compound & space group & method & remark & total magnetic moment [μB per formula unit] \\
\hline
TaHfVSe$_{6}$ & No. 156 & optB88-vdW & another spin order may be lower & 1.12 \\
TaMnBa$_{2}$O$_{6}$ & No. 139 & r²SCAN+U & - & 0.00 \\
MnTi2GeO6 & P-3 & r²SCAN+U & - & 0.00 \\
pyrophanite (manganese metatitanate) & No. 148 & B3LYP & in its own antiferromagnetic order & 0.00 \\
YPbF$_{7}$ & No. 4 & DFT (r2SCAN) & - & 0.00 \\
IrSi$_{3}$ (iridium trisilicide) & No. 186 & rVV10 & - & 0.00 \\
Sn$_{3}$PtBa & No. 107 & r²SCAN+rVV10 & - & 0.00 \\
InAsTe$_{3}$ & No. 11 & optB86b-vdW & - & 0.00 \\
AlFeLa$_{2}$O$_{6}$ & No. 148 & vdW-DF-cx & other calculations of this phase find no net moment & 4.07 \\
Zn$_{2}$Mg$_{9}$Sr & No. 141 & DFT (r2SCAN) & - & 0.00 \\
Cu3InO6 & Cmmm & BEEF-vdW & other calculations of this phase find no net moment & 2.13 \\
InCa$_{3}$TeI$_{5}$ & No. 160 & optB86b-vdW & - & 0.00 \\